Simulation summary

Formula & Space group & Case & Theory & Remark & Total energy relative to the ferromagnetically initialized calculation [meV per Mn atom] \\
\hline
MnBaCO$_{3}$F$_{2}$ & P6$_{3}$/m & AFM, alternating (0001) planes & hybrid DFT (HSE06) & doubtful: it includes the strain energy of another functional's geometry & 0.19 \\